Crystal & Theory & Remark & Result \\
\hline
monolayer PdS$_{2}$ stacked on monolayer SnS$_{2}$ & HSE06 with r2SCAN's spin-orbit shift & - & computed band gap E$_{g}$ of SnS$_{2}$ 2.46 eV; computed band gap E$_{g}$ of PdS$_{2}$ 2.21 eV \\
GaTe on ZrS3 & HSE06 with r2SCAN's spin-orbit shift & - & computed band gap E$_{g}$ of ZrS$_{3}$ 2.013 eV; computed band gap E$_{g}$ of GaTe 2.105 eV \\
HgI2 on MgAl2Se4 & HSE06 with r2SCAN's spin-orbit shift & - & computed band gap E$_{g}$ of MgAl$_{2}$Se$_{4}$ 2.10 eV; computed band gap E$_{g}$ of HgI$_{2}$ 2.56 eV \\
Bi2Te3 on GaS & HSE06 with r2SCAN's spin-orbit shift & - & computed band gap E$_{g}$ of GaS 3.30 eV \\
monolayer W$_{0.5}$Mo$_{0.5}$Te$_{2}$ stacked on monolayer MoTeS & HSE06 with r2SCAN's spin-orbit shift & - & computed band gap E$_{g}$ of MoTeS 1.490 eV; computed band gap E$_{g}$ of W0.5Mo0.5Te2 1.286 eV \\
Mo0.5W0.5Se2 on MoSe2 & HSE06 with r2SCAN's spin-orbit shift & - & computed band gap E$_{g}$ of MoSe$_{2}$ 1.79 eV; computed band gap E$_{g}$ of Mo$_{0.5}$W$_{0.5}$Se$_{2}$ 1.76 eV \\
monolayer W$_{0.75}$Mo$_{0.25}$Te$_{2}$ stacked on monolayer ZrS$_{2}$ & HSE06 with r2SCAN's spin-orbit shift & unreliable, as it has next to no gap & computed band gap E$_{g}$ of ZrS$_{2}$ 1.98 eV; computed band gap E$_{g}$ of W0.75Mo0.25Te2 1.22 eV \\
monolayer BiOI stacked on monolayer W$_{0.5}$Mo$_{0.5}$Se$_{2}$ & HSE06 with r2SCAN's spin-orbit shift & - & computed band gap E$_{g}$ of W0.5Mo0.5Se2 1.759 eV; computed band gap E$_{g}$ of BiOI 2.015 eV \\
TiNBr on In2Se3-tet & HSE06 with r2SCAN's spin-orbit shift & unreliable, as it has next to no gap & computed band gap E$_{g}$ of In$_{2}$Se$_{3}$-tet 1.50 eV; computed band gap E$_{g}$ of TiNBr 1.60 eV \\
ZrSSe on PtSSe & HSE06 with r2SCAN's spin-orbit shift & - & computed band gap E$_{g}$ of PtSSe 2.11 eV; computed band gap E$_{g}$ of ZrSSe 1.38 eV \\
monolayer WSSe stacked on monolayer ZrSeS & HSE06 with r2SCAN's spin-orbit shift & - & computed band gap E$_{g}$ of ZrSeS 1.38 eV; computed band gap E$_{g}$ of WSSe 1.90 eV \\
CF on HfSe3 & HSE06 with r2SCAN's spin-orbit shift & - & computed band gap E$_{g}$ of HfSe$_{3}$ 1.05 eV; computed band gap E$_{g}$ of CF 4.91 eV \\
monolayer MoSTe stacked on monolayer W$_{0.25}$Mo$_{0.75}$S$_{2}$ & HSE06 with r2SCAN's spin-orbit shift & - & computed band gap E$_{g}$ of W0.25Mo0.75S2 2.064 eV; computed band gap E$_{g}$ of MoSTe 1.490 eV \\
monolayer W$_{0.75}$Mo$_{0.25}$Te$_{2}$ stacked on monolayer phosphorene & HSE06 with r2SCAN's spin-orbit shift & - & computed band gap E$_{g}$ of phosphorene 1.55 eV; computed band gap E$_{g}$ of W0.75Mo0.25Te2 1.22 eV \\
monolayer W$_{0.25}$Mo$_{0.75}$Te$_{2}$ stacked on monolayer MgAl$_{2}$Se$_{4}$ & HSE06 with r2SCAN's spin-orbit shift & - & computed band gap E$_{g}$ of MgAl$_{2}$Se$_{4}$ 2.10 eV; computed band gap E$_{g}$ of W0.25Mo0.75Te2 1.33 eV \\